Calculated properties

[r²SCAN] La2PdSn3 [Cm]: shear modulus = 28.5 GPa, Young modulus = 75.2 GPa, Poisson's ratio ν = 0.32, ρ = 7.66 g/cm^3, hydrostatic bulk modulus = 68.6 GPa, universal anisotropy index A^U = 0.78
[r²SCAN] Ca4Zn3Ga5 [Pm] (remark: metallic, and in good metals electrons carry most of the heat): ratio of bulk to shear moduli (K/G) = 1.32, longitudinal speed of sound = 4.88 km s⁻¹, sound velocity vT (shear mode) = 2.99 km s⁻¹, Debye sound velocity vD = 3.30 km s⁻¹, ΘD = 358 K, minimum lattice contribution to the thermal conductivity = 0.80 W/m-K
[r²SCAN] tetragonal vanadium dodecaberyllide [I4/mmm]: interband ε2 averaged over 800–2500 nm = 34
[r2SCAN+rVV10] rhombohedral Rb₃Bi₃SnS₈ [R3̄m]: electron DOS effective mass = 0.54 m0, conduction band effective density of states Nc at 300 K = 9.8e+18 per cm³, gap to the next-higher conduction band = 0.52 eV, mh* = 1.8 m0, DOS effective mass m*_DOS (holes) = 8.8 m0, valence-band effective DOS at 300 K = 6.5e+20 per cm³
[r²SCAN] tetragonal PaRuAsH [P4/nmm]: interband ε2 averaged over 800–2500 nm = 23
[r²SCAN] tetragonal dimagnesium titanate, (1 0 0) facet, half a layer of O termination above 2 Mg, from the bulk band edges: surface ionisation energy = 5.95 eV
[r2SCAN+rVV10] triclinic Sr₂Te₂S₅ [P1̄]: elastic stiffness constant C45 = 0.0 GPa, elastic stiffness constant C46 = 0.0 GPa, elastic stiffness constant C56 = 4.6 GPa
[r²SCAN] tetragonal LuCuSb₂ [P4/nmm]: reflectance at 450 nm = 49 %, reflectance at 550 nm = 47 %, reflectance at 633 nm = 49 %, reflectance at 650 nm = 49 %